SrCaLaBiO<sub>6</sub>(010) surface (#7), top layer O, then O and SrO, from the bulk band edges
functional: r²SCAN
surface electron affinity: 3.32 eV

Sr<sub>3</sub>Ir on amorphous HfO<sub>2</sub>
functional: r²SCAN with HSE06 band edges
remark: a learned potential made the glass; doubtful
hole barrier: 4.61 eV

Mn<sub>2</sub>PS<sub>6</sub> (#162)
functional: r²SCAN+rVV10
mean on site force constant (Mn): 231 N/m
mean on site force constant (P): 183 N/m
mean on site force constant (S): 150 N/m

Er<sub>2</sub>Co<sub>3</sub>Ga<sub>9</sub> (#63)
functional: r²SCAN
electrons per atom (filled shells, Ga 4p): 2.1
band centre from the Fermi level (filled shells, Ga 4p): -3.79 eV

Sr3SSe2 (P-3m1), (11-20) surface, 8.7 Å film
functional: r²SCAN+D3(BJ)-ATM
theoretical band gap: 2.55 eV

ordered Cs<sub>0.5</sub>Rb<sub>0.5</sub>NpCuS<sub>3</sub> (#38)
functional: MACE-MPA-0 (machine-learned potential)
formation energy: -1.19 eV/atom

Y<sub>3</sub>Pt<sub>4</sub>Ga<sub>2</sub> (#12)
functional: r²SCAN
interband ε2 (3 eV): 11
interband ε2 (5 eV): 7.4

SrPtP (#198)
functional: r²SCAN
states at the Fermi level per eV per atom of its element (Sr 4d): 0.20
states at the Fermi level per eV per atom of its element (Pt 5d): 0.18
states at the Fermi level per eV per atom of its element (P 3p): 0.21

Hf<sub>3</sub>Fe<sub>8</sub>Al (#160)
functional: r²SCAN
volume: 14.0 Å³/atom

Zr (10-10)/Cu<sub>3</sub>AsS<sub>4</sub> (110) interface
functional: r²SCAN+rVV10 with HSE06 band edges
remark: this method failed a lab check: a barrier's change between two metals on one substrate
electron barrier: 0.378 eV
hole barrier: 0.591 eV

ordered AlAs<sub>0.5</sub>P<sub>0.5</sub> (#115), Si incorporated on the Al sublattice (Si<sub>Al</sub>), Δμ at the growth limit of lowest defect ΔH<sub>f</sub>
functional: r²SCAN with HSE06 band edges
formation energy with Fermi level at valence band top (charge +1): -0.90 eV
formation energy with Fermi level at valence band top (charge 0): 0.98 eV

Ta<sub>2</sub>Mo<sub>13</sub> (#2)
functional: r²SCAN
plasma frequency: 6.46 eV
rms Fermi velocity: 7.39 ×10⁵ m/s
resistivity times mean free path: 9.28 ×10⁻¹⁶ Ω m²
lowest plasma frequency: 6.11 eV
highest plasma frequency: 6.67 eV
resistivity times mean free path along best axis: 8.89 ×10⁻¹⁶ Ω m²